DFT results

- Bi2OS2 in P4/nmm, Bi vacancy, 2c (0.25, 0.25, 0.63): r²SCAN+rVV10 with HSE06 band edges (remark: further charges may be stable) E(3+/1+) - E_VBM 0.04 eV, E_CBM - E(3+/1+) 1.24 eV, E(1+/1-) - E_VBM 0.59 eV, E_CBM - E(1+/1-) 0.69 eV, E(1-/3-) - E_VBM 0.59 eV, E_CBM - E(1-/3-) 0.69 eV
- Pnma LaYO3(001) on F-43m CdSe(110): r²SCAN+rVV10 with HSE06 band edges valence band offset Ev(LaYO3) − Ev(CdSe) -0.84 eV, conduction band offset Ec(LaYO3) − Ec(CdSe) 4.13 eV
- ThRh2Ga in P63/mmc: r2SCAN D(EF) with spin-orbit interaction 0.57 per eV per atom
- Sr4PdAu7Sn2Ge6 in I-42m: PBEsol enthalpy of formation -0.57 eV/atom